Calculated properties

r2SCAN+rVV10 gives orthorhombic Y4C5 (110) grown on cubic BeSe (110) (remark: this method failed a lab check: work of separation) a work of separation of 0.826 J m⁻².
r2SCAN+rVV10 predicts that fcc Ac (111) grown on orthorhombic BeSiN2 (010) (remark: this method failed a lab check: work of separation) has a work of separation of 2.31 J m⁻².
r2SCAN+rVV10 predicts that Nb (110) on top of Sn-ended Zr2SnC (0001) (211 MAX structure) has a work of separation of 3.32 J m⁻², a work of adhesion Wad (at most 2γ_metal) of 3.32 J m⁻², a θc of 70 ° and a vertical distance across the interface of 2.38 angstrom.
r2SCAN+rVV10 predicts that hexagonal WS2 (0001) grown on rhombohedral CaCN2 (11-20) has a work of separation of 0.37 J m⁻², a shortest film–substrate distance of 2.96 angstrom and an interfacial dipole shift of 0.10 eV.
r2SCAN+rVV10 gives bcc Na (110) grown on cubic Laves phase PrPt2 (100), lattice match 2 a work of separation of 1.35 J m⁻², a shortest film–substrate distance of 2.77 angstrom and a contact potential difference Φ(Na) − Φ(PrPt2) of -1.33 eV.
r2SCAN+rVV10 predicts that I4/m Nb5Te4(100) on Fdd2 Au2O3(010) (remark: this method failed a lab check: work of separation) has a work of separation of 2.29 J m⁻².
r2SCAN+rVV10 predicts that tetragonal Ta2Ni (101) grown on rock-salt NdSb (100) has a work of separation of 2.32 J m⁻², a shortest film–substrate distance of 2.54 angstrom and a contact potential difference Φ(Ta2Ni) − Φ(NdSb) of 0.498 eV.
r2SCAN+rVV10 gives L12 CuAu3 (110) grown on cubic ZnSe (110) (remark: this method failed a lab check: work of separation) a work of separation of 1.18 J m⁻².
r2SCAN+rVV10 gives P63mc MoN(10-10) on Fm-3m Ir(100) a work of separation of 4.35 J m⁻² and a shortest film–substrate distance of 1.97 angstrom.
r2SCAN+rVV10 predicts that trigonal La2O3 (0001) grown on cubic LaAlO3 (110) has a work of separation of 1.65 J m⁻², a shortest film–substrate distance of 1.86 angstrom and an interfacial dipole shift of -0.859 eV.
r2SCAN+rVV10 predicts that tetragonal ZnF2 (100) grown on trirutile MgSb2O6 (001), lattice match 2 has a work of separation of 1.74 J m⁻², a shortest film–substrate distance of 1.90 angstrom and an interfacial dipole shift of 0.752 eV.
r2SCAN+rVV10 gives orthorhombic SrZrO3 (001) grown on orthorhombic Ag2SO4 (011) a work of separation of 1.32 J m⁻², a shortest film–substrate distance of 2.27 angstrom and an interfacial dipole shift of 0.306 eV.
r2SCAN+rVV10 gives monoclinic TaSe3 (001) grown on rhombohedral HgIn (01-12) a work of separation of 0.703 J m⁻², a shortest film–substrate distance of 2.76 angstrom and a contact potential difference Φ(TaSe3) − Φ(HgIn) of 1.63 eV.
r2SCAN+rVV10 predicts that spinel ZnRh2O4 (110) grown on cubic BaF2 (110) has a work of separation of 1.33 J m⁻², a shortest film–substrate distance of 2.03 angstrom and an interfacial dipole shift of 1.97 eV.
r2SCAN+rVV10 gives orthorhombic PtGe2 (110) grown on monoclinic BaBiO3 (111) (remark: this method failed a lab check: work of separation) a work of separation of 1.71 J m⁻².
r2SCAN+rVV10 gives monoclinic Nb2O5 (100) grown on α-BiNbO4 (010) a work of separation of 1.09 J m⁻², a shortest film–substrate distance of 2.19 angstrom and an interfacial dipole shift of 2.08 eV.
r2SCAN+rVV10 gives tetragonal Sr3Ti2O7 (001) grown on fluorite CaF2 (110), lattice match 2 a work of separation of 0.649 J m⁻², a shortest film–substrate distance of 2.43 angstrom and an interfacial dipole shift of -0.561 eV.
r2SCAN+rVV10 gives P42/mnm MgH2(100) on F-43m CdSe(110) a work of separation of 0.602 J m⁻², a shortest film–substrate distance of 1.91 angstrom and an interfacial dipole shift of -0.521 eV.
r2SCAN+rVV10 gives orthorhombic RuB2 (001) grown on fcc Cu (100), lattice match 3 a work of separation of 3.13 J m⁻², a shortest film–substrate distance of 2.15 angstrom and a contact potential difference Φ(RuB2) − Φ(Cu) of -0.841 eV.
r2SCAN+rVV10 predicts that tetragonal LuPO4 (100) grown on rhombohedral NaLuS2 (0001) has a work of separation of 0.321 J m⁻², a shortest film–substrate distance of 2.34 angstrom and an interfacial dipole shift of 0.490 eV.